DFT results

crystal, symmetry, system, theory, result
Bi2HoO4Br, #123, -, r2SCAN shifted to the HSE06 gap, index of refraction at 589 nm for light polarized perpendicular to the c-axis 2.39; nc(589 nm) 2.30
CdCaBaP2, #36, -, r2SCAN+rVV10, EFG Vzz (Ba) 5.61 ×10²¹ V/m²; EFG asymmetry (Ba) 0.93; magnitude of e²qQ/h at the Ba site 32.0 MHz; max. NQR freq. (Ba) 18.2 MHz; EFG Vzz (Ca) 1.38 ×10²¹ V/m²; EFG asymmetry (Ca) 0.39
BaCsBr3, #161, -, "PBEsol, with HSE06's band energies", "acoustic phonon contribution to electron resistivity (to the nearest 5%) 5 %; electron momentum relaxation time 5 fs; best-axis electron mobility from a full-matrix-element calculation 22 cm² V⁻¹ s⁻¹; thermopower magnitude at an electron density of 10¹⁸ cm⁻³ from the same model 380 μV K⁻¹; HSE06 electron DOS effective mass 0.41 m0; acoustic-phonon contribution to the hole resistivity, to the nearest 5% 10 %"
LaBaTe2, #166, ε_biax = +2% in the (0001) plane, r²SCAN, electronic density of states near the Fermi level (within about 0.2 eV) 0.540 states/eV per atom; mean Fermi speed 4.989 10⁵ m/s; total energy per atom referenced to zero strain 5.306 meV atom⁻¹; average in-plane stress (tensile positive) 1.089 GPa
Np2O2Cl4F, #65, -, HSE06, calculated band gap in one spin channel 3.98 eV
Ga2CuNiCa, #119, -, r²SCAN, EFG Vzz (Ca) -0.86 ×10²¹ V/m²; EFG asymmetry (Ca) 0.00; magnitude of e²qQ/h at the Ca site 0.847 MHz; max. NQR freq. (Ca) 0.181 MHz; EFG Vzz (Ni) -0.40 ×10²¹ V/m²; EFG asymmetry (Ni) 0.00
CaGe2O3, #62, -, r2SCAN+rVV10, magnetization M 0.00 Bohr magnetons per atom
Ni4VGe, #12, -, r²SCAN, stiffness coefficient c44 83.8 GPa; stiffness coefficient c55 49.1 GPa; stiffness coefficient c66 93.3 GPa; stiffness coefficient c15 36.8 GPa; stiffness coefficient c25 -32.4 GPa; stiffness coefficient c35 -8.0 GPa